First-principles data

formula & symmetry & method & result \\
\hline
Ba$_{4}$Pd$_{3}$Cu intermetallic & Pmm2 & r²SCAN & unit cell volume 249.0 Å³; number of formula units Z 1 \\
Ta$_{2}$Al$_{3}$ intermetallic & C2/m & r²SCAN & unit cell volume 164.1 Å³; number of formula units Z 2; volume per atom 16.41 Å³ \\